Within r²SCAN with HSE06 band edges, S-site F (F_S) in Cu2InAlS4 in I-42m is found to have a zero-phonon line energy E_ZPL for capture of a hole by the defect with charge 0 of 1.17 eV. Se on the Mo site (Se_Mo) in MoSeS in P-3m1 was studied in r²SCAN+rVV10 with HSE06 band edges (remark: further charges may be stable), where its zero-phonon line energy E_ZPL for capture of a hole by the defect with charge -1 equals 0.65 eV, its Franck-Condon shift d_FC for capture of a hole by a center of charge -1 equals 0.04 eV, its peak emission energy E_em for hole capture at charge -1 (if radiative) equals 0.61 eV and its PL FWHM (300 K, hole capture, initial charge -1) equals 0.11 eV. The Ti self-interstitial (Ti_i) in In2Ti2O7 in C2/m was studied in r²SCAN with HSE06 band edges, where its zero-phonon line energy E_ZPL for capture of a hole by the defect with charge +3 equals 2.81 eV, its Franck-Condon shift d_FC for capture of a hole by a center of charge +3 equals 1.08 eV, its mean phonon energy of the q → q + 1 hole-capture transition with q = +3 equals 68 meV, its Huang–Rhys factor S (lower bound, hole capture, q = +3) equals 16.0, its classical hole capture barrier from the configuration coordinate diagram (initial charge +3) equals 0.69 eV and its peak emission energy E_em for hole capture at charge +3 (if radiative) equals 1.72 eV. Eu on Cd's site in MgCdSe2 in P-4m2 was studied in r²SCAN+rVV10 with HSE06 band edges, where its zero-phonon line for electron capture in charge state +1 equals 1.69 eV, its reorganisation energy λ for electron capture by a centre of charge +1 equals 0.18 eV, its PL peak position for radiative electron capture by the +1 charge state equals 1.51 eV and its emission linewidth at 300 K for electron capture by the +1 charge state equals 0.23 eV. An O monovacancy (V_O) in Sr2B5O9(OH)·H2O in P1 (site 1a at 0.44 0.85 0.92) was studied in r²SCAN with HSE06 band edges (remark: further charges may be stable), where its zero-phonon line energy E_ZPL for capture of a hole by the defect with charge 0 equals 3.70 eV, its Franck-Condon shift d_FC for capture of a hole by a center of charge 0 equals 2.50 eV, its mean phonon energy of the q → q + 1 hole-capture transition with q = 0 equals 95 meV, its Huang–Rhys factor S (lower bound, hole capture, q = 0) equals 26.5, its classical hole capture barrier from the configuration coordinate diagram (initial charge 0) equals 0.14 eV and its peak emission energy E_em for hole capture at charge 0 (if radiative) equals 1.20 eV. N on O's site in Sr3CaHf4O12 in Pm (site 2c at 0.71 0.29 0.69) was studied in r²SCAN with HSE06 band edges (remark: further charges may be stable), where its zero-phonon line for electron capture in charge state 0 equals 3.59 eV, its reorganisation energy λ for electron capture by a centre of charge 0 equals 1.23 eV, its mean energy of the phonons coupled to electron capture by a center of charge 0 equals 52 meV, its Huang–Rhys factor (lower bound) for electron capture in the 0 charge state equals 23.8 and its PL peak position for radiative electron capture by the 0 charge state equals 2.36 eV. Cl-site Se (Se_Cl) in C14H14Cl2N4Zn in P21 (site 2a at 0.39 0.02 0.13) was studied in r²SCAN+rVV10 with HSE06 band edges, where its zero-phonon line energy E_ZPL for capture of a hole by the defect with charge -1 equals 2.81 eV, its Franck-Condon shift d_FC for capture of a hole by a center of charge -1 equals 0.40 eV, its mean phonon energy of the q → q + 1 hole-capture transition with q = -1 equals 73 meV, its classical hole capture barrier from the configuration coordinate diagram (initial charge -1) equals 3.64 eV, its peak emission energy E_em for hole capture at charge -1 (if radiative) equals 2.41 eV and its PL FWHM (300 K, hole capture, initial charge -1) equals 0.43 eV. O-site F (F_O) in Nb2O5 in P1 (site 1a at 0.86 0.31 0.41) was studied in r²SCAN with HSE06 band edges (remark: further charges may be stable), where its zero-phonon line energy E_ZPL for capture of a hole by the defect with charge 0 equals 2.59 eV, its Franck-Condon shift d_FC for capture of a hole by a center of charge 0 equals 0.78 eV, its mean phonon energy of the q → q + 1 hole-capture transition with q = 0 equals 86 meV, its Huang–Rhys factor S (lower bound, hole capture, q = 0) equals 9.1, its classical hole capture barrier from the configuration coordinate diagram (initial charge 0) equals 1.04 eV and its peak emission energy E_em for hole capture at charge 0 (if radiative) equals 1.81 eV. Within r²SCAN with HSE06 band edges, interstitial O in MgNb2O6 in Pbcn is found to have a zero-phonon line for electron capture in charge state +1 of 3.68 eV, a reorganisation energy λ for electron capture by a centre of charge +1 of 1.23 eV, a mean energy of the phonons coupled to electron capture by a center of charge +1 of 72 meV, a Huang–Rhys factor (lower bound) for electron capture in the +1 charge state of 17.1, a classical barrier for nonradiative electron capture in the +1 charge state of 1.23 eV and a PL peak position for radiative electron capture by the +1 charge state of 2.45 eV. F-site O (O_F) in BaSr3F8 in Pm-3m was studied in r²SCAN with HSE06 band edges, where its zero-phonon line energy E_ZPL for capture of a hole by the defect with charge -1 equals 4.39 eV, its Franck-Condon shift d_FC for capture of a hole by a center of charge -1 equals 1.43 eV, its mean phonon energy of the q → q + 1 hole-capture transition with q = -1 equals 32 meV, its Huang–Rhys factor S (lower bound, hole capture, q = -1) equals 44.3 and its peak emission energy E_em for hole capture at charge -1 (if radiative) equals 2.96 eV. Cr at an interstitial site (Cr_i) in hawleyite (CdS) was studied in r²SCAN with HSE06 band edges (remark: further charges may be stable), where its zero-phonon line for electron capture in charge state +2 equals 1.06 eV, its reorganisation energy λ for electron capture by a centre of charge +2 equals 0.44 eV, its mean energy of the phonons coupled to electron capture by a center of charge +2 equals 27 meV, its Huang–Rhys factor (lower bound) for electron capture in the +2 charge state equals 16.1, its classical barrier for nonradiative electron capture in the +2 charge state equals 0.22 eV and its PL peak position for radiative electron capture by the +2 charge state equals 0.62 eV. Within r²SCAN with HSE06 band edges, Li-site Mg (Mg_Li) in Li3NbO4 in I-43m (remark: further charges may be stable) is found to have a zero-phonon line energy E_ZPL for capture of a hole by the defect with charge 0 of 4.31 eV, a Franck-Condon shift d_FC for capture of a hole by a center of charge 0 of 1.03 eV, a mean phonon energy of the q → q + 1 hole-capture transition with q = 0 of 76 meV, a Huang–Rhys factor S (lower bound, hole capture, q = 0) of 13.5, a classical hole capture barrier from the configuration coordinate diagram (initial charge 0) of 2.61 eV and a peak emission energy E_em for hole capture at charge 0 (if radiative) of 3.28 eV. Eu on Sr's site in Sr2TeF2 in I4/mmm was studied in r²SCAN with HSE06 band edges, where its zero-phonon line for electron capture in charge state +1 equals 2.61 eV, its reorganisation energy λ for electron capture by a centre of charge +1 equals 0.35 eV, its mean energy of the phonons coupled to electron capture by a center of charge +1 equals 30 meV, its Huang–Rhys factor (lower bound) for electron capture in the +1 charge state equals 11.6, its classical barrier for nonradiative electron capture in the +1 charge state equals 3.70 eV and its PL peak position for radiative electron capture by the +1 charge state equals 2.26 eV. Within r²SCAN with HSE06 band edges, Sb-site C (C_Sb) in ZrRhSb in F-43m (remark: further charges may be stable) is found to have a zero-phonon line for electron capture in charge state 0 of 1.26 eV, a reorganisation energy λ for electron capture by a centre of charge 0 of 0.36 eV, a mean energy of the phonons coupled to electron capture by a center of charge 0 of 19 meV, a Huang–Rhys factor (lower bound) for electron capture in the 0 charge state of 18.8, a classical barrier for nonradiative electron capture in the 0 charge state of 0.57 eV and a PL peak position for radiative electron capture by the 0 charge state of 0.90 eV. Ta on Th's site in ThCl4 in I41/amd was studied in r²SCAN+rVV10 with HSE06 band edges, where its zero-phonon line energy E_ZPL for capture of a hole by the defect with charge 0 equals 2.66 eV, its Franck-Condon shift d_FC for capture of a hole by a center of charge 0 equals 0.75 eV, its mean phonon energy of the q → q + 1 hole-capture transition with q = 0 equals 28 meV, its classical hole capture barrier from the configuration coordinate diagram (initial charge 0) equals 1.21 eV, its peak emission energy E_em for hole capture at charge 0 (if radiative) equals 1.91 eV and its PL FWHM (300 K, hole capture, initial charge 0) equals 0.49 eV. Within r²SCAN with HSE06 band edges, substitutional Se (Se_Ge) in diamond-cubic Ge in Fd-3m (remark: further charges may be stable) is found to have a zero-phonon line energy E_ZPL for capture of a hole by the defect with charge 0 of 0.50 eV, a Franck-Condon shift d_FC for capture of a hole by a center of charge 0 of 0.10 eV, a mean phonon energy of the q → q + 1 hole-capture transition with q = 0 of 22 meV, a Huang–Rhys factor S (lower bound, hole capture, q = 0) of 4.7, a classical hole capture barrier from the configuration coordinate diagram (initial charge 0) of 0.37 eV and a peak emission energy E_em for hole capture at charge 0 (if radiative) of 0.39 eV.